r2SCAN run on Ti3In (#139) finished: bare plasma frequency ω_pl = 2.20 eV, Fermi-surface rms average of v_F = 2.28 ×10⁵ m/s, ρ_0 × λ = 26.6 ×10⁻¹⁶ Ω m², min. plasma freq. = 1.48 eV, plasma frequency along the direction where it is highest = 2.48 eV, best-axis ρλ = 22.3 ×10⁻¹⁶ Ω m²
r2SCAN run on La2CuAl3 (#194) finished: bare plasma frequency ω_pl = 3.18 eV, Fermi-surface rms average of v_F = 4.11 ×10⁵ m/s, ρ_0 × λ = 21.7 ×10⁻¹⁶ Ω m², min. plasma freq. = 2.84 eV, plasma frequency along the direction where it is highest = 3.76 eV, best-axis ρλ = 15.6 ×10⁻¹⁶ Ω m²
r²SCAN+rVV10 run on La4Te3 (#220) finished: bare plasma frequency ω_pl = 1.17 eV, Fermi-surface rms average of v_F = 2.39 ×10⁵ m/s, ρ_0 × λ = 91.4 ×10⁻¹⁶ Ω m²
r2SCAN run on Y5Pd4Si6 (Immm) finished: bare plasma frequency ω_pl = 2.26 eV, Fermi-surface rms average of v_F = 3.69 ×10⁵ m/s, ρ_0 × λ = 40.5 ×10⁻¹⁶ Ω m², min. plasma freq. = 1.51 eV, plasma frequency along the direction where it is highest = 2.94 eV, best-axis ρλ = 28.4 ×10⁻¹⁶ Ω m²
r2SCAN run on Sr3Zn4Sn4 (#71) finished: bare plasma frequency ω_pl = 2.99 eV, Fermi-surface rms average of v_F = 6.11 ×10⁵ m/s, ρ_0 × λ = 35.5 ×10⁻¹⁶ Ω m², min. plasma freq. = 1.14 eV, plasma frequency along the direction where it is highest = 3.63 eV, best-axis ρλ = 24.3 ×10⁻¹⁶ Ω m²
r2SCAN run on Ta4Mo3Cr (#123) finished: bare plasma frequency ω_pl = 6.45 eV, Fermi-surface rms average of v_F = 5.96 ×10⁵ m/s, ρ_0 × λ = 7.74 ×10⁻¹⁶ Ω m², min. plasma freq. = 5.14 eV, plasma frequency along the direction where it is highest = 7.02 eV, best-axis ρλ = 6.53 ×10⁻¹⁶ Ω m²
r2SCAN run on ScTi3Pd12 (P4/mmm) finished: bare plasma frequency ω_pl = 2.92 eV, Fermi-surface rms average of v_F = 6.82 ×10⁵ m/s, ρ_0 × λ = 41.3 ×10⁻¹⁶ Ω m², min. plasma freq. = 2.67 eV, plasma frequency along the direction where it is highest = 3.03 eV, best-axis ρλ = 37.9 ×10⁻¹⁶ Ω m²
r2SCAN run on TiRuP (#189) finished: bare plasma frequency ω_pl = 2.60 eV, Fermi-surface rms average of v_F = 1.84 ×10⁵ m/s, ρ_0 × λ = 15.3 ×10⁻¹⁶ Ω m², min. plasma freq. = 1.77 eV, plasma frequency along the direction where it is highest = 3.74 eV, best-axis ρλ = 7.83 ×10⁻¹⁶ Ω m²
r2SCAN run on VS (#187) finished: bare plasma frequency ω_pl = 3.88 eV, Fermi-surface rms average of v_F = 3.26 ×10⁵ m/s, ρ_0 × λ = 11.4 ×10⁻¹⁶ Ω m², min. plasma freq. = 3.52 eV, plasma frequency along the direction where it is highest = 4.53 eV, best-axis ρλ = 8.19 ×10⁻¹⁶ Ω m²
r2SCAN run on Ni8Si2P (#71) finished: bare plasma frequency ω_pl = 3.51 eV, Fermi-surface rms average of v_F = 3.29 ×10⁵ m/s, ρ_0 × λ = 14.4 ×10⁻¹⁶ Ω m², min. plasma freq. = 2.93 eV, plasma frequency along the direction where it is highest = 3.97 eV, best-axis ρλ = 10.5 ×10⁻¹⁶ Ω m²
r²SCAN+rVV10 run on CaIn2Sb (#123) finished: bare plasma frequency ω_pl = 6.29 eV, Fermi-surface rms average of v_F = 10.4 ×10⁵ m/s, ρ_0 × λ = 13.7 ×10⁻¹⁶ Ω m², min. plasma freq. = 6.07 eV, plasma frequency along the direction where it is highest = 6.71 eV, best-axis ρλ = 11.9 ×10⁻¹⁶ Ω m²
r2SCAN run on Heusler Ni2NbSn finished: bare plasma frequency ω_pl = 4.44 eV, Fermi-surface rms average of v_F = 4.65 ×10⁵ m/s, ρ_0 × λ = 11.9 ×10⁻¹⁶ Ω m²